* cubic Sn (Im-3m): r²SCAN D_calc 4.44 g/cm^3, formation energy with respect to competing phases 183 meV atom⁻¹, E_coh 3.04 eV atom⁻¹, electronic density of states at the Fermi level N(E_F) 0.00 per eV per atom; vs measured: Sn (I41/amd): cohesive energy = 3.12 eV per atom (sublimation energy); Sn (β (white), I41/amd): density = 7.31 g/cm³ (293 K)
* monoclinic Ba10In12OSe9 (Cm): r2SCAN+rVV10 D_calc 5.60 g/cm^3, formation energy with respect to competing phases 107 meV atom⁻¹, E_coh 3.96 eV atom⁻¹, electronic density of states at the Fermi level N(E_F) 0.17 per eV per atom